Calculations on AgPSe₃ (space group C2/m, No. 12) with r2SCAN + spin-orbit coupling (remark: The undoped crystal's own electrons and holes change the coefficient by 10 μV/K or more up to 10¹⁹ per cm³ at 900 K, and the second set's often at heavier doping and lower temperature too. Those values hang on the gap, and on giving electrons and holes the same relaxation time. r2SCAN usually makes a gap too narrow. HSE06 gives these bands a gap of 1.53 eV) yield a thermoelectric power of the undoped crystal along its lowest-resistivity direction at 600 K of -151 uV/K, a thermoelectric power of the undoped crystal along its lowest-resistivity direction at 900 K of -156 uV/K, a thermoelectric power of the undoped crystal along its second-best conducting axis at 600 K of -47 uV/K, a thermoelectric power of the undoped crystal along its second-best conducting axis at 900 K of 41 uV/K, an intrinsic thermopower along the third most conductive direction at 600 K of 425 uV/K and an intrinsic thermopower along the third most conductive direction at 900 K of 300 uV/K.
With r2SCAN + spin-orbit coupling, we obtain for Ti₂HfMg₃N₆ (space group C2/m, No. 12) (remark: The undoped crystal's own electrons and holes change the coefficient by 10 μV/K or more up to 10¹⁹ per cm³ at 900 K, and the second set's often at heavier doping and lower temperature too. Those values hang on the gap, and on giving electrons and holes the same relaxation time. r2SCAN usually makes a gap too narrow. HSE06 gives these bands a gap of 1.49 eV) a thermoelectric power of the undoped crystal along its lowest-resistivity direction at 600 K of -72 uV/K, a thermoelectric power of the undoped crystal along its lowest-resistivity direction at 900 K of -68 uV/K, a thermoelectric power of the undoped crystal along its second-best conducting axis at 600 K of -47 uV/K, a thermoelectric power of the undoped crystal along its second-best conducting axis at 900 K of -70 uV/K, an intrinsic thermopower along the third most conductive direction at 600 K of -421 uV/K and an intrinsic thermopower along the third most conductive direction at 900 K of -230 uV/K.
With HSE06, we obtain for beta′-arsenic tritelluride (space group P2₁/m, No. 11) an intrinsic thermopower along the third most conductive direction at room temperature of -250 uV/K, an intrinsic thermopower along the third most conductive direction at 600 K of -83 uV/K and an intrinsic thermopower along the third most conductive direction at 900 K of -27 uV/K.
With r2SCAN + spin-orbit coupling, we obtain for As5Te7I (space group Cm) (remark: The undoped crystal's own electrons and holes change the coefficient by 10 μV/K or more up to 10¹⁹ per cm³ at 600 K and up to 10²⁰ at 900 K, and the second set's often at heavier doping and lower temperature too. Those values, of which some even have their sign reversed, hang on the gap, and on giving electrons and holes the same relaxation time. r2SCAN usually makes a gap too narrow. HSE06 gives these bands a gap of 0.57 eV) a thermoelectric power of the undoped crystal along its lowest-resistivity direction at room temperature of -360 uV/K, a thermoelectric power of the undoped crystal along its lowest-resistivity direction at 600 K of -246 uV/K, a thermoelectric power of the undoped crystal along its lowest-resistivity direction at 900 K of -184 uV/K, a thermoelectric power of the undoped crystal along its second-best conducting axis at room temperature of -315 uV/K, a thermoelectric power of the undoped crystal along its second-best conducting axis at 600 K of -129 uV/K and a thermoelectric power of the undoped crystal along its second-best conducting axis at 900 K of -75 uV/K.
Calculations on BiAuK₂ (space group Cmcm, No. 63) with HSE06 + spin-orbit coupling yield a thermoelectric power of the undoped crystal parallel to the a axis at 900 K of -523 uV/K, an intrinsic S_bb(900 K) of 154 uV/K and a thermopower S (undoped, c direction, 900 K) of -466 uV/K.
With r2SCAN + spin-orbit coupling, we obtain for Ruddlesden–Popper SnCs₂I₂Cl₂ (space group I4/mmm, No. 139) a thermoelectric power of the undoped crystal parallel to the a axis at 900 K of 48 uV/K and a thermopower S (undoped, c direction, 900 K) of -938 uV/K.
With r2SCAN + spin-orbit coupling, we obtain for AlGa₂Sb₃ (space group I-4m2, No. 119) (remark: The undoped crystal's own electrons and holes change the coefficient by 10 μV/K or more up to 10¹⁹ per cm³ at 900 K, and the second set's often at heavier doping and lower temperature too. Those values hang on the gap, and on giving electrons and holes the same relaxation time. r2SCAN usually makes a gap too narrow. HSE06 gives these bands a gap of 0.96 eV) an intrinsic Seebeck coefficient at 600 K of -303 uV/K and an intrinsic Seebeck coefficient at 900 K of -215 uV/K.
With HSE06 + spin-orbit coupling, we obtain for chalcopyrite InAlAs2 (space group I-42d) an intrinsic Seebeck coefficient at 900 K of -591 uV/K.